DFT results

PET-OMAD-S (machine-learned potential) gives zincblende SnGe a volume of the unit cell of 228.2 Å³, a number of formula units Z of 4 and a volume per atom of 28.52 Å³.